First-principles data

formula & symmetry & case & lab value & method & result \\
\hline
W$_2$Si$_3$As$_3$SeS$_3$ & P$\bar{6}$, hexagonal & - & - & r2SCAN+rVV10 & theoretical density 5.48 g cm⁻³; formation energy with respect to competing phases 31 meV per atom; cohesive energy E$_c$ 4.82 eV/atom \\
CaCu$_4$P$_3$ & P4/mmm, tetragonal & - & - & DFT (r2SCAN) & plasma frequency ω$_p$ 4.22 eV; root-mean-square Fermi velocity 6.08 ×10⁵ m/s; product of resistivity and mean free path 17.9 ×10⁻¹⁶ Ω m²; smallest principal plasma frequency 4.12 eV; max. plasma freq. 4.41 eV; resistivity–mean free path product along the best axis 16.1 ×10⁻¹⁶ Ω m² \\
α-MgH2 & P42/mnm & - & - & DFT (r2SCAN) & main component V$_{zz}$ of the EFG tensor at Mg 0.63 ×10²¹ V/m²; electric field gradient asymmetry η at the magnesium nucleus 0.99; abs(C$_Q$) for Mg 3.03 MHz; highest NQR transition frequency for Mg 0.802 MHz; main component V$_{zz}$ of the EFG tensor at H -0.54 ×10²¹ V/m²; electric field gradient asymmetry η at the hydrogen nucleus 0.59 \\
Sc$_3$ZnO & P6$_3$/m, hexagonal & - & - & DFT (r2SCAN) & ε″ (interband, 3 eV) 9.0; ε″ (interband, 5 eV) 6.3 \\
Ba$_3$ScO & Pm$\bar{3}$m, cubic & - & - & DFT (r2SCAN) & average volume per atom 35.0 A^3/atom \\
La2Cu2O5 & P-1 & - & - & hybrid DFT (HSE06) & computed lowest direct bandgap 2.71 eV \\
BaNbAs & P4/nmm, tetragonal & - & - & r2SCAN+rVV10 & ε″ (interband, 3 eV) 12; ε″ (interband, 5 eV) 7.8 \\
Li$_3$AlAs$_2$ & Ibam, orthorhombic & - & Li3AlAs2 (orthorhombic, Ibca): density 3.048 g/cm³ (calculated from lattice parameters, X-ray) & DFT (r2SCAN) & distance to the convex hull 0.0 meV per atom; cohesive energy E$_c$ 3.11 eV/atom; theoretical density 3.07 g cm⁻³ \\
(0 1 0)-oriented Ge$_3$O$_4$ surface & Pbam, orthorhombic & Ge-terminated, with O and O beneath & - & DFT (r2SCAN) & shift of the outer Ge atoms toward the vacuum, relative to the slab midplane -0.20 Å \\
RhIn on AlGaN$_2$(0001) & - & - & - & DFT (r2SCAN) & interface energy E$_{int}$ 1.88 J m-2 \\
FrCuThTe$_3$ & Cmcm, orthorhombic & - & - & r2SCAN+rVV10 & ΔH$_f$ -1.16 eV/atom \\
BaZn(CO$_3$)F$_2$ & P6$_3$/m, hexagonal & - & - & hybrid DFT (HSE06) & computed band-gap energy 7.15 eV \\